{"formula": "trigonal Y2O2S", "case": "nitrogen on the oxygen site (NO), at the allowed chemical potentials that minimize its formation energy", "xc": "r²SCAN with HSE06 band edges", "remark": "further charges may be stable", "formation energy (charge 0, Fermi level at VBM) [eV]": 1.61, "formation energy (charge -1, Fermi level at VBM) [eV]": 2.77}
{"formula": "Ga5As3Se3", "sg": "Pmm2", "case": "carbon on the arsenic site (CAs), Wyckoff 1c, x = 0.5, y = 0, z = 0.25, in the chemical potential limit that most favors the defect", "xc": "r²SCAN+rVV10 with HSE06 band edges", "formation energy (charge 0, Fermi level at VBM) [eV]": 2.19, "formation energy (charge -1, Fermi level at VBM) [eV]": 2.27}
{"formula": "SrCuSbOSe2", "sg": "P21/m", "case": "V on Cu's site, in the growth that favours it most", "xc": "r²SCAN with HSE06 band edges", "remark": "further charges may be stable", "formation energy (charge +2, Fermi level at VBM) [eV]": 1.49, "formation energy (charge +1, Fermi level at VBM) [eV]": 2.62, "formation energy (charge 0, Fermi level at VBM) [eV]": 4.06, "formation energy (charge -1, Fermi level at VBM) [eV]": 5.32}
{"formula": "AgMgVO4", "sg": "Pnma", "case": "fluorine on the oxygen site (F_O), 4c site (0.38, 0.25, 0.71), in equilibrium with the host's decomposition products", "xc": "r²SCAN with HSE06 band edges", "remark": "further charges may be stable", "formation energy (charge +1, Fermi level at VBM) [eV]": -0.52, "formation energy (charge 0, Fermi level at VBM) [eV]": 2.11}
{"formula": "ordered Ga1.75Al0.25O3", "sg": "P-1", "case": "vacant gallium site (VGa), most favourable growth environment for this defect, position 2i, (x, y, z) = (0.09, 0.09, 0.7)", "xc": "r²SCAN with HSE06 band edges", "formation energy (charge +3, Fermi level at VBM) [eV]": 2.82, "formation energy (charge +2, Fermi level at VBM) [eV]": 3.40, "formation energy (charge +1, Fermi level at VBM) [eV]": 4.43, "formation energy (charge -2, Fermi level at VBM) [eV]": 8.96, "formation energy (charge -3, Fermi level at VBM) [eV]": 11.27}
{"formula": "Ag2O3", "sg": "Fdd2", "case": "N on O's site, site 16b at 0.02 0.33 0.12, in equilibrium with the phases into which the crystal would decompose", "xc": "r²SCAN with HSE06 band edges", "formation energy (charge +1, Fermi level at VBM) [eV]": 3.58, "formation energy (charge 0, Fermi level at VBM) [eV]": 4.32, "formation energy (charge -1, Fermi level at VBM) [eV]": 6.03}
{"formula": "Ga3AlSb4", "sg": "P-43m", "case": "Sb vacancy, in the growth that favours it most", "xc": "r²SCAN+rVV10 with HSE06 band edges", "remark": "further charges may be stable", "formation energy (charge +3, Fermi level at VBM) [eV]": 3.42, "formation energy (charge +2, Fermi level at VBM) [eV]": 3.27, "formation energy (charge +1, Fermi level at VBM) [eV]": 2.86, "formation energy (charge 0, Fermi level at VBM) [eV]": 3.21, "formation energy (charge -1, Fermi level at VBM) [eV]": 3.39, "formation energy (charge -2, Fermi level at VBM) [eV]": 4.08}
{"formula": "Cd4TeSe3", "sg": "R3m", "case": "Se vacancy, site 3a at 0 0 0.56, in the growth that favours it most", "xc": "r²SCAN+rVV10 with HSE06 band edges", "remark": "further charges may be stable", "formation energy (charge +2, Fermi level at VBM) [eV]": 0.65, "formation energy (charge 0, Fermi level at VBM) [eV]": 1.58, "formation energy (charge -1, Fermi level at VBM) [eV]": 2.91, "formation energy (charge -2, Fermi level at VBM) [eV]": 4.18}
{"formula": "Na2PtH6", "sg": "Fm-3m", "case": "neodymium on the sodium site (NdNa), at the chemical potentials of the host's decomposition phases", "xc": "r²SCAN with HSE06 band edges", "formation energy (charge +2, Fermi level at VBM) [eV]": -5.37, "formation energy (charge +1, Fermi level at VBM) [eV]": -1.99, "formation energy (charge 0, Fermi level at VBM) [eV]": 2.12, "formation energy (charge -1, Fermi level at VBM) [eV]": 7.13}
{"formula": "Cu2Ga2SeS3", "sg": "C2", "case": "fluorine on the selenium site (FSe), at the allowed chemical potentials that minimize its formation energy", "xc": "r²SCAN with HSE06 band edges", "formation energy (charge +1, Fermi level at VBM) [eV]": 0.59, "formation energy (charge 0, Fermi level at VBM) [eV]": 2.15, "formation energy (charge -1, Fermi level at VBM) [eV]": 3.25, "formation energy (charge -2, Fermi level at VBM) [eV]": 5.84, "formation energy (charge -3, Fermi level at VBM) [eV]": 8.09}
{"formula": "RbSmO2", "sg": "R-3m", "case": "C on O's site, in the growth that favours it most", "xc": "r²SCAN with HSE06 band edges", "remark": "further charges may be stable", "formation energy (charge -2, Fermi level at VBM) [eV]": 11.96}
{"formula": "CuBO₂", "sg": "I4̄2d", "case": "praseodymium-on-copper substitution, growth conditions giving the lowest defect formation energy", "xc": "r²SCAN with HSE06 band edges", "remark": "further charges may be stable", "formation energy (charge +2, Fermi level at VBM) [eV]": 2.20}
{"formula": "Cu2CdSiSeS3", "sg": "Cm", "case": "vacant silicon site (VSi), at the allowed chemical potentials that minimize its formation energy", "xc": "r²SCAN with HSE06 band edges", "formation energy (charge -4, Fermi level at VBM) [eV]": 10.30}
{"formula": "wurtzite AlN", "case": "tantalum on the aluminum site (TaAl), at the allowed chemical potentials that minimize its formation energy", "xc": "r²SCAN with HSE06 band edges", "formation energy (charge +2, Fermi level at VBM) [eV]": -3.42, "formation energy (charge +1, Fermi level at VBM) [eV]": 0.04, "formation energy (charge 0, Fermi level at VBM) [eV]": 4.18, "formation energy (charge -1, Fermi level at VBM) [eV]": 9.66, "formation energy (charge -2, Fermi level at VBM) [eV]": 15.29, "formation energy (charge -3, Fermi level at VBM) [eV]": 21.48}
{"formula": "ordered AlSb0.5As0.5", "sg": "I-42d", "case": "carbon on the antimony site (CSb), at the allowed chemical potentials that minimize its formation energy", "xc": "r²SCAN+rVV10 with HSE06 band edges", "formation energy (charge 0, Fermi level at VBM) [eV]": 2.42, "formation energy (charge -1, Fermi level at VBM) [eV]": 2.46}
{"formula": "KNaS", "sg": "Pnma", "case": "fluorine on the sulfur site (FS), at the allowed chemical potentials that minimize its formation energy", "xc": "r²SCAN with HSE06 band edges", "formation energy (charge +1, Fermi level at VBM) [eV]": -1.58, "formation energy (charge 0, Fermi level at VBM) [eV]": 1.31, "formation energy (charge -1, Fermi level at VBM) [eV]": 5.19}
{"formula": "orthorhombic CaTiO3", "sg": "Pnma", "case": "chlorine on the oxygen site (ClO), Wyckoff 4c, x = 0.48, y = 0.25, z = 0.58, in the chemical potential limit that most favors the defect", "xc": "r²SCAN with HSE06 band edges", "remark": "further charges may be stable; By its imaginary polar vibration the perfect crystal would distort at 0 K, and these numbers are for the undistorted form", "formation energy (charge 0, Fermi level at VBM) [eV]": 2.57}
{"formula": "K2AgSb", "sg": "Cmcm", "case": "hydrogen interstitial defect (H_i), at the allowed chemical potentials that minimize its formation energy", "xc": "r²SCAN+rVV10 with HSE06 band edges", "remark": "further charges may be stable", "formation energy (charge +1, Fermi level at VBM) [eV]": 0.61, "formation energy (charge -1, Fermi level at VBM) [eV]": 2.57}
{"formula": "La3BiO6", "sg": "R-3", "case": "vacant lanthanum site (VLa), at the allowed chemical potentials that minimize its formation energy", "xc": "r²SCAN with HSE06 band edges", "remark": "further charges may be stable", "formation energy (charge -2, Fermi level at VBM) [eV]": 3.02, "formation energy (charge -3, Fermi level at VBM) [eV]": 4.16}
{"formula": "Ba3ThSe5S2", "sg": "Imm2", "case": "fluorine on the sulfur site (FS), at the allowed chemical potentials that minimize its formation energy", "xc": "r²SCAN+rVV10 with HSE06 band edges", "formation energy (charge +1, Fermi level at VBM) [eV]": 0.71, "formation energy (charge 0, Fermi level at VBM) [eV]": 1.47, "formation energy (charge -1, Fermi level at VBM) [eV]": 2.24}
{"formula": "Li2HfO3", "sg": "C2/c", "case": "native hafnium interstitial (Hf_i), at the allowed chemical potentials that minimize its formation energy", "xc": "r²SCAN with HSE06 band edges", "remark": "further charges may be stable", "formation energy (charge -2, Fermi level at VBM) [eV]": 16.68}
{"formula": "ordered inverse spinel Zn2SnO4", "sg": "P4122", "case": "fluorine on the oxygen site (FO), Wyckoff 8d, x = 0.01, y = 0.26, z = 0.76, optimal growth conditions for forming this defect", "xc": "r²SCAN with HSE06 band edges", "formation energy (charge +1, Fermi level at VBM) [eV]": -2.54, "formation energy (charge 0, Fermi level at VBM) [eV]": 0.69}
{"formula": "alpha-NaFeO2-type SrHfN2", "sg": "R-3m", "case": "Al on Hf's site, in the growth that favours it most", "xc": "r²SCAN with HSE06 band edges", "formation energy (charge +3, Fermi level at VBM) [eV]": 1.96, "formation energy (charge +2, Fermi level at VBM) [eV]": 2.57, "formation energy (charge +1, Fermi level at VBM) [eV]": 3.70, "formation energy (charge -1, Fermi level at VBM) [eV]": 3.65}
{"formula": "Y3Ga5O12", "sg": "Ia-3d", "case": "Zr on Y's site, in the growth that favours it most", "xc": "r²SCAN with HSE06 band edges", "remark": "further charges may be stable", "formation energy (charge +1, Fermi level at VBM) [eV]": -3.08, "formation energy (charge 0, Fermi level at VBM) [eV]": 1.40}
{"formula": "Y2MoO3(SeO3)3", "sg": "P-1", "case": "vacant oxygen site (VO), most favourable growth environment for this defect, position 2i, (x, y, z) = (0.04, 0.19, 0.39)", "xc": "r²SCAN with HSE06 band edges", "remark": "further charges may be stable", "formation energy (charge +2, Fermi level at VBM) [eV]": -1.94, "formation energy (charge +1, Fermi level at VBM) [eV]": -0.23, "formation energy (charge 0, Fermi level at VBM) [eV]": 1.90}
{"formula": "BaZn(BO3)F", "sg": "P-6", "case": "Cl on O's site, in the growth that favours it most", "xc": "r²SCAN with HSE06 band edges", "formation energy (charge 0, Fermi level at VBM) [eV]": 4.57, "formation energy (charge -1, Fermi level at VBM) [eV]": 9.43}
{"formula": "CaZrV2O8", "sg": "I-4m2", "case": "nitrogen on the oxygen site (N_O), most favourable growth environment for this defect, position 8i, (x, y, z) = (0.2, 0, 0.66)", "xc": "r²SCAN with HSE06 band edges", "remark": "further charges may be stable", "formation energy (charge +3, Fermi level at VBM) [eV]": -0.36, "formation energy (charge +2, Fermi level at VBM) [eV]": 1.10, "formation energy (charge +1, Fermi level at VBM) [eV]": 2.44, "formation energy (charge 0, Fermi level at VBM) [eV]": 3.94, "formation energy (charge -1, Fermi level at VBM) [eV]": 5.88}
{"formula": "CaSe2O5", "sg": "Pbca", "case": "magnesium on the calcium site (MgCa), at the allowed chemical potentials that minimize its formation energy", "xc": "r²SCAN with HSE06 band edges", "remark": "further charges may be stable", "formation energy (charge 0, Fermi level at VBM) [eV]": 0.61}
{"formula": "SrBe3O4", "sg": "P-62c", "case": "hydrogen interstitial defect (H_i), at the allowed chemical potentials that minimize its formation energy", "xc": "r²SCAN with HSE06 band edges", "formation energy (charge +1, Fermi level at VBM) [eV]": -1.45, "formation energy (charge -1, Fermi level at VBM) [eV]": 4.77}
{"formula": "ordered InAs0.75P0.25", "sg": "Pmm2", "case": "vacant indium site (VIn), 1a position (0, 0, 0), optimal growth conditions for forming this defect", "xc": "r²SCAN+rVV10 with HSE06 band edges", "remark": "further charges may be stable", "formation energy (charge +1, Fermi level at VBM) [eV]": 2.32, "formation energy (charge -1, Fermi level at VBM) [eV]": 3.66, "formation energy (charge -2, Fermi level at VBM) [eV]": 4.15, "formation energy (charge -3, Fermi level at VBM) [eV]": 4.54}
{"formula": "Ba8Al10O5(BO3)12", "sg": "P-1", "case": "F on O's site, site 2i at 0.06 0.29 0.87, in the growth that favours it most", "xc": "r²SCAN with HSE06 band edges", "formation energy (charge +1, Fermi level at VBM) [eV]": -2.63, "formation energy (charge 0, Fermi level at VBM) [eV]": 2.73, "formation energy (charge -1, Fermi level at VBM) [eV]": 6.75}
{"formula": "orthorhombic-I HfO2", "case": "vacant hafnium site (VHf), at the allowed chemical potentials that minimize its formation energy", "xc": "r²SCAN with HSE06 band edges", "formation energy (charge +4, Fermi level at VBM) [eV]": 4.43, "formation energy (charge +3, Fermi level at VBM) [eV]": 4.18, "formation energy (charge +2, Fermi level at VBM) [eV]": 5.16, "formation energy (charge +1, Fermi level at VBM) [eV]": 6.13, "formation energy (charge 0, Fermi level at VBM) [eV]": 7.21, "formation energy (charge -1, Fermi level at VBM) [eV]": 8.62}